Simulation summary

| crystal | symmetry | functional | result |
|---|---|---|---|
| Sn2Si2CGe3 | Cm | PBEsol | unit-cell volume 341.3 Å³; number of atoms in the cell 16 |
| SnSiO4 | P2_1 | PET-MAD-S 1.6 (machine-learned potential) | unit-cell volume 215.8 Å³; number of formula units Z 2 |
| indium(II) telluride | I4/mcm | PBE | unit-cell volume (Z = 8) 538.9 Å³ |
| In2Al2PAs3 | R3m | PBEsol | unit-cell volume (hexagonal axes) 593.9 Å³; number of formula units Z 3; volume per atom 24.74 Å³ |